| crystal | symmetry | method | unit cell volume [Å³] | number of formula units Z |
|---|---|---|---|---|
| Mo₃WTe₂Se₄S₂ | P3m1 | r2SCAN+rVV10 | 253.1 | 1 |